Simulation summary

- BaSiTe$_{3}$ (P-1): PBEsol direction-averaged hole mass m$_{h}$ (harmonic mean) 0.388 m₀, polycrystalline shear modulus in the Voigt-Reuss-Hill approximation 9.47 GPa, Young's modulus (Voigt–Reuss–Hill average) 23.99 GPa, Hill-averaged Poisson ratio 0.267, polycrystalline longitudinal sound velocity 2.384 km/s
- Cd$_{2}$HgZnTe$_{4}$ (P-4m2): GLLB-SC direction-averaged hole mass m$_{h}$ (harmonic mean) 0.145 m₀
- C$_{14}$H$_{12}$Cl$_{6}$Si$_{2}$ (P-1), +1.5% (001) biaxial strain, out-of-plane dimension fixed: r²SCAN+D3(BJ) (remark: doubtful) direction-averaged hole mass m$_{h}$ (harmonic mean) 4.766 m₀
- InAl3SbAs3 (P3m1): AM05 direction-averaged hole mass m$_{h}$ (harmonic mean) 0.209 m₀
- RbKCd$_{2}$Cl$_{4}$Br$_{2}$ (I4/mmm): LDA direction-averaged hole mass m$_{h}$ (harmonic mean) 0.450 m₀, polycrystalline shear modulus in the Voigt-Reuss-Hill approximation 15.01 GPa, Young's modulus (Voigt–Reuss–Hill average) 39.67 GPa, highest Γ-point phonon frequency of the simulation cell 287.6 cm-1, Hill-averaged Poisson ratio 0.322, polycrystalline longitudinal sound velocity 3.864 km/s
- Al$_{7}$As$_{5}$Sb$_{2}$ (R3m): r²SCAN direction-averaged hole mass m$_{h}$ (harmonic mean) 0.310 m₀
- Ca$_{3}$CdO$_{4}$ (Pmmm): r²SCAN (remark: doubtful) direction-averaged hole mass m$_{h}$ (harmonic mean) 1.077 m₀
- In$_{2}$GaAl$_{3}$N$_{6}$ (P31m): PBEsol direction-averaged hole mass m$_{h}$ (harmonic mean) 0.484 m₀, polycrystalline shear modulus in the Voigt-Reuss-Hill approximation 86.93 GPa, Young's modulus (Voigt–Reuss–Hill average) 223.5 GPa, single-crystal elastic constant C11 295.5 GPa, single-crystal elastic constant C12 119.6 GPa
- KCaSb (P4/nmm): PBEsol direction-averaged hole mass m$_{h}$ (harmonic mean) 2.289 m₀, polycrystalline shear modulus in the Voigt-Reuss-Hill approximation 9.83 GPa, Young's modulus (Voigt–Reuss–Hill average) 25.28 GPa, single-crystal elastic constant C11 39.05 GPa, single-crystal elastic constant C12 4.23 GPa
- Cu$_{2}$CdTiS$_{2}$Se$_{2}$ (C2): r²SCAN (remark: doubtful) direction-averaged hole mass m$_{h}$ (harmonic mean) 0.971 m₀
- MgGa$_{2}$Te$_{4}$ (Aem2): PBEsol (remark: doubtful) direction-averaged hole mass m$_{h}$ (harmonic mean) 0.252 m₀
- In$_{3}$GaP$_{3}$Sb (Pmm2): r²SCAN+SOC (remark: doubtful: the gap is so narrow that the bands may be inverted) direction-averaged hole mass m$_{h}$ (harmonic mean) 0.086 m₀
- CuGePO (R3m): r²SCAN direction-averaged hole mass m$_{h}$ (harmonic mean) 0.436 m₀
- Cd2SnGeS6 (R3): r²SCAN+D3(BJ) direction-averaged hole mass m$_{h}$ (harmonic mean) 0.707 m₀
- CsRbK$_{2}$Sr$_{4}$Bi$_{4}$ (I4mm): HSE06 direction-averaged hole mass m$_{h}$ (harmonic mean) 0.837 m₀, RbKSr$_{2}$Bi$_{2}$–CsKSr$_{2}$Bi$_{2}$ mixing energy (P4mm endmembers as reference) 0.218 meV/atom
- Ca4SnSiO8 (Cmmm): vdW-DF2 (remark: doubtful) direction-averaged hole mass m$_{h}$ (harmonic mean) 1.462 m₀
- Cs$_{2}$SrMgBi$_{2}$ (P-4m2): r²SCAN (remark: doubtful) direction-averaged hole mass m$_{h}$ (harmonic mean) 0.870 m₀
- CaRhO$_{6}$Br (P312): PBEsol direction-averaged hole mass m$_{h}$ (harmonic mean) 1.224 m₀, polycrystalline shear modulus in the Voigt-Reuss-Hill approximation 54.99 GPa, Young's modulus (Voigt–Reuss–Hill average) 140.7 GPa, single-crystal elastic constant C11 243.3 GPa, single-crystal elastic constant C12 103.9 GPa
- Rb2LiBi (Cmcm): HSE06 (remark: doubtful) direction-averaged hole mass m$_{h}$ (harmonic mean) 2.132 m₀
- Ba4Sn3GeO12 (P1): r²SCAN+D3(BJ)-ATM direction-averaged hole mass m$_{h}$ (harmonic mean) 4.154 m₀
- Ba$_{2}$CuAg$_{3}$O$_{4}$ (C2/m), biaxial ε$_{∥}$ = +1.2%, (001) plane: PBEsol direction-averaged hole mass m$_{h}$ (harmonic mean) 0.703 m₀, E(ε) − E(0) 1.346 meV/atom, average in-plane stress (tensile positive) 1.165 GPa
- SbGaS$_{3}$ (R3m): N12 direction-averaged hole mass m$_{h}$ (harmonic mean) 0.795 m₀
- SiN2 (Pa-3), +2.4% uniaxial strain along [001], other dimensions held: GFN1-xTB (tight binding) (remark: doubtful) direction-averaged hole mass m$_{h}$ (harmonic mean) 1.205 m₀
- C$_{2}$H$_{6}$O$_{6}$ (P2$_{1}$/c), pressure: 3 GPa: LDA direction-averaged hole mass m$_{h}$ (harmonic mean) 1.638 m₀